First-principles data

According to PET-OMat-S (machine-learned potential), Ta2Nb2As4SbP3 (Cm) has a volume of the unit cell of 437.9 Å³ and a number of formula units Z of 2.
According to r²SCAN, AgGeSbS3 (P21/c) has a volume of the unit cell of 566.6 Å³ and a number of formula units Z of 4.
According to r²SCAN, Zr2Ga (P63/mmc) has a volume of the unit cell of 119.8 Å³ and a number of atoms in the cell of 6.
According to r²SCAN, Zn2SnSiP4 (I-4) has a volume of the unit cell (16 atoms) of 330.9 Å³.